First-principles data

Within r²SCAN+rVV10, CsPd4Bi5 (P-6m2, no. 187) (wavelength: 633, thickness: 10) is found to have a colour coordinate b* of 6, a C* of 7, an α_sol (flat surface) of 31 %, a visible light transmittance of a film 10 nm thick of 31 %, a spectral bandwidth of optical hyperbolicity of 0.02 eV and a polarization-dependent reflectance difference (633 nm) of 17 points.

Within r²SCAN+rVV10, elpasolite Cs2KVF6 (remark: the magnetic order is undecided) is found to have a maximum on-site magnetic moment of 1.52 Bohr magnetons, a saturation magnetization of 0.13 T and a lowest energy among non-FM spin configurations, referenced to FM of 0.0 meV per magnetic atom.